BaCaMg [No. 74]
functional: LAK
unit-cell volume: 523.5 Å³
number of atoms in the cell: 12
volume per atom: 43.62 Å³

NbO₂ [No. 12]
functional: r2SCAN
unit-cell volume: 324.6 Å³
number of formula units Z: 8